Computed values

At the r2SCAN meta-GGA level, MgNb2B6 [P6/mmm] shows a unit cell volume (Z = 1) of 82.62 Å³.

According to r2SCAN meta-GGA, Al2GeS [I-42d] has a unit cell volume (16 atoms) of 349.3 Å³.

At the PET-OMat-S (machine-learned potential) level, Ti3ZrO8 [P-4m2] shows a cell volume V of 149.2 Å³, a number of formula units Z of 1 and a volume per atom of 12.43 Å³.

According to DFT (PBE), WTiSi [P3m1] has a cell volume V of 48.35 Å³ and a number of atoms in the cell of 3.

At the DFT (PBEsol) level, SiZr3O8 [R-3m] shows a unit cell volume (hexagonal axes) of 364.3 Å³ and a number of formula units Z of 3.

According to PET-OMat-S (machine-learned potential), PbZnCdSe4 [I-4] has a volume of the conventional unit cell of 411.2 Å³ and a number of atoms in the cell of 14.

According to MACE-MPA-0 (machine-learned potential), TaNb2MoC3 [R3m] has a cell volume (hexagonal axes, 21 atoms) of 255.0 Å³.

According to DFT-LDA, NbO2 [R3m] has a unit cell volume (hexagonal axes) of 106.2 Å³, a number of atoms in the cell of 9 and a volume per atom of 11.80 Å³.

According to MACE-MPA-0 (machine-learned potential), GaInSb2 [P3m1] has a cell volume of 263.0 Å³ and a number of formula units Z of 2.

At the r2SCAN meta-GGA level, BaZnO2 (barium zinc oxide) [P3_121] shows a unit cell volume of 201.5 Å³ and a number of formula units Z of 3.

According to r²SCAN+SOC, PtAg3 [I4/mmm] has a cell volume of 133.0 Å³, a number of atoms in the cell of 8 and a volume per atom of 16.62 Å³.

According to MACE-MPA-0 (machine-learned potential), InSr5 [R32] has a unit cell volume (hexagonal axes) of 815.1 Å³, a number of atoms in the cell of 18 and a volume per atom of 45.28 Å³.